## rhombohedral KTbS2(10-11) with a cubic HfN(100) overlayer
r2SCAN+rVV10 results
shortest distance across: 2.61 Å
interface dipole: -0.01 eV

## MgGa (space group I41/a), neutral Mg vacancy, Mg-rich
r²SCAN results
formation energy: 0.92 eV

## La2N2Se (space group C2/c)
HSE06 with spin–orbit coupling results
undoped Seebeck coefficient with scattering by density of states (900 K): -283 μV/K

## KHC4O4Cl2 (space group P1)
r²SCAN results
remark: signs depend on the cell's orientation
piezoelectric strain coefficient (d21): -1.1 pC/N
piezoelectric strain coefficient (d22): -0.5 pC/N
piezoelectric strain coefficient (d23): 3.2 pC/N
piezoelectric strain coefficient (d24): 0.2 pC/N
piezoelectric strain coefficient (d25): -1.8 pC/N
piezoelectric strain coefficient (d26): 3.2 pC/N

## zinc metaarsenite (space group P42/mbc)
r²SCAN results
elastic constant (C11): 69.8 GPa
elastic constant (C12): 57.3 GPa
elastic constant (C13): 32.6 GPa
elastic constant (C33): 155 GPa
elastic constant (C44): 29.2 GPa
elastic constant (C66): 39.0 GPa

## amorphous ZrO2, Ir on Zr's site, mean over sites
r²SCAN results
remark: the same calculation in HSE06 failed its lab check; a learned potential made the glass
transition level above valence band (+1/0): 1.25 eV
transition level above valence band (0/-1): 1.79 eV
transition level above valence band (-1/-2): 2.74 eV
transition level above valence band (-2/-3): 2.68 eV
transition level above valence band (+1/-1): 1.52 eV
transition level above valence band (-1/-3): 2.71 eV

## MgMnSiO4 (space group Pnma)
r2SCAN+U and HSE06 results
strongest infrared line: 865 cm-1
strongest infrared line's intensity: 741 km/mol
total infrared intensity: 4311 km/mol
highest polar longitudinal frequency: 1055 cm-1

## NbO8P2Rb (space group P21/c)
r²SCAN results
quadrupole coupling size (Nb): 48.1 MHz
highest NQR line (Nb): 7.99 MHz

## Ba2Sn (space group Pnma)
HSE results
theoretical least direct gap: 0.36 eV
theoretical band gap with spin-orbit coupling: 0.36 eV

## Mg2ZrS4 (space group P4122)
r²SCAN results
bulk over shear modulus: 2.65
longitudinal sound speed: 6.03 km/s
transverse sound speed: 3.02 km/s
mean sound speed: 3.39 km/s
Debye temperature: 362 K
minimum lattice thermal conductivity: 0.86 W/(m K)

## cubic Li2AgSb(110) on a cubic Ge(110) substrate
r2SCAN+rVV10 with HSE06 band edges results
valence offset (film less substrate): 0.263 eV
conduction offset (film less substrate): 0.257 eV

## manganese tungsten oxide (space group P2/c)
r2SCAN+U results
density: 7.23 g/cm³
experimental value: density 7.228 g/cm³ (wolframite, 298 K, X-ray diffraction)

## Ca6Cu2Sn (space group Immm), 119Sn Mössbauer spectrum
r²SCAN results
mean isomer shift against CaSnO3 or SnO2: 1.89 mm/s

## Hf2IrTc (space group Fm-3m)
r²SCAN results
magnetic moment: 0.00 μB/atom

## dihafnium silicide (space group I4/mcm), (312) facet
r2SCAN+rVV10 results
surface energy: 2.59 J/m2

## ordered Hg0.375Zn0.625S0.75Se0.25 (space group P3m1), Al substitutional on Hg (Al_Hg) (site 3 of 3), 1/9 substitution
HSE results
remark: doubtful: it includes the strain energy of another functional's geometry
substitution energy: -0.88 eV